Computed values

Within r2SCAN, tetragonal AlF3 (No. 122) is found to have a volume of the conventional unit cell (32 atoms) of 311.7 Å³.